[r²SCAN] Al3Zr10N16 in R-3m: volume of the unit cell (hexagonal axes) = 1080 Å³, number of formula units Z = 3
[r2SCAN+rVV10] SrCaYAgHg2O6 in P2_1/m: volume of the unit cell = 404.2 Å³, number of atoms in the cell = 24
[HSE] CaWO4 in P2/c: volume of the unit cell = 155.3 Å³, number of formula units Z = 2
[r²SCAN] V2Mo2Ge3Si5 in Amm2: volume of the unit cell = 327.9 Å³, number of formula units Z = 2
[PBE+U] GdNdPb9 in Pmmn: volume of the unit cell = 721.8 Å³, number of formula units Z = 2
[r²SCAN] Mg2CoSn in P6_3/mmc: volume of the unit cell (8 atoms) = 144.6 Å³, volume per atom = 18.07 Å³
[r2SCAN+rVV10] C6H11ClNO2Rh in P-1: volume of the unit cell (44 atoms) = 458.5 Å³
[r²SCAN] Li2Ni3Cu3 in R32: volume of the unit cell (hexagonal axes) = 533.3 Å³, number of formula units Z = 6
[GGA-PBEsol] Zr3GeO8 in Pmmm: volume of the unit cell = 144.1 Å³, number of formula units Z = 1
[r²SCAN] NaAuO2 in C2/m: volume of the unit cell (Z = 2) = 106.4 Å³
[TPSS] LiSr2NSe in P4/mmm: volume of the unit cell (5 atoms) = 109.5 Å³, volume per atom = 21.90 Å³
[r²SCAN] K2Mn3S4 in C2/m: volume of the unit cell = 838.4 Å³, number of formula units Z = 4
[r²SCAN] BaMgSn3 in Pnma: volume of the unit cell = 627.6 Å³, number of atoms in the cell = 20
[GGA-PBEsol] CdS in P6_3/mmc: volume of the unit cell (Z = 2) = 80.32 Å³
[r²SCAN] HfZrNb2O8 in P2: volume of the unit cell (12 atoms) = 145.4 Å³
[MACE-MPA-0 (machine-learned potential)] Co2Pt in P-3m1: volume of the unit cell (3 atoms) = 38.86 Å³
[GGA-PBEsol] SnSi3Ge4 in P-43m: volume of the unit cell = 183.2 Å³, number of formula units Z = 1
[r²SCAN] TiCoP in P-62m: volume of the unit cell (Z = 3) = 108.9 Å³, volume per atom = 12.10 Å³
[GGA-PBE] zinc-blende InP in F-43m: volume of the unit cell (8 atoms) = 211.5 Å³
[r²SCAN] Ag3AlS4 in I-42m: volume of the unit cell = 351.3 Å³, number of formula units Z = 2
[PET-OMAD-S (machine-learned potential)] NaGeN in P63mc: volume of the unit cell (Z = 2) = 85.32 Å³, volume per atom = 14.22 Å³
[GGA-PBEsol] Ca3Mg4La in P4/mmm: volume of the unit cell (Z = 1) = 241.7 Å³, volume per atom = 30.21 Å³
[GGA-PBE] Zr2Ni3Si4 in Cmce: volume of the unit cell = 496.8 Å³, number of atoms in the cell = 36, volume per atom = 13.80 Å³
[GGA-PBEsol] defect chalcopyrite ZnGa2Se4 in I-4: volume of the unit cell = 329.3 Å³, number of atoms in the cell = 14, volume per atom = 23.52 Å³